Na2MgH4 (I4/mmm); PET-OMat-S+D3(BJ) (machine-learned potential) (remark: without LO-TO splitting); top zone-centre optical mode: 1576 cm^-1
rhombohedral As1 Ba1 I1 Sr1 (No. 160); PBEsol (remark: without LO-TO splitting); top zone-centre optical mode: 146 cm^-1
tetragonal Ba1 O5 Pt1 Y2 (No. 127); r2SCAN (remark: without LO-TO splitting); top zone-centre optical mode: 739 cm^-1
tetragonal Au1 Ta1 (No. 123); PET-OMat-S (machine-learned potential) (remark: without LO-TO splitting); top zone-centre optical mode: 143 cm^-1